Computed values

We ran r2SCAN meta-GGA on inverse spinel CuGa2O4 (space group Imma) and found that its ratio of bulk to shear moduli (K/G) is 2.46, its longitudinal sound velocity is 7.03 km s⁻¹, its transverse elastic wave velocity v_t is 3.61 km s⁻¹, its mean sound speed is 4.04 km s⁻¹, its Debye temperature T_D is 555 K and its amorphous limit of the lattice thermal conductivity is 1.7 W/m·K.
When Nb2O15Sr4Ti3 (space group R-3m) is calculated with r2SCAN meta-GGA, the ratio of bulk to shear moduli (K/G) is 1.67, the longitudinal sound velocity is 8.32 km s⁻¹, the transverse elastic wave velocity v_t is 4.80 km s⁻¹, the mean sound speed is 5.33 km s⁻¹, the Debye temperature T_D is 682 K and the amorphous limit of the lattice thermal conductivity is 1.8 W/m·K.
We ran r2SCAN meta-GGA on PtRh5 (space group Cmmm) (remark: metallic, and in good metals electrons carry most of the heat) and found that its ratio of bulk to shear moduli (K/G) is 1.88, its longitudinal sound velocity is 5.85 km s⁻¹, its transverse elastic wave velocity v_t is 3.26 km s⁻¹, its mean sound speed is 3.63 km s⁻¹, its Debye temperature T_D is 449 K and its amorphous limit of the lattice thermal conductivity is 1.2 W/m·K.
We ran r2SCAN+U on Mn3O8Ta2 (space group I41/a) and found that its ratio of bulk to shear moduli (K/G) is 2.91, its longitudinal sound velocity is 5.35 km s⁻¹, its transverse elastic wave velocity v_t is 2.60 km s⁻¹, its mean sound speed is 2.92 km s⁻¹, its Debye temperature T_D is 379 K and its amorphous limit of the lattice thermal conductivity is 1.1 W/m·K.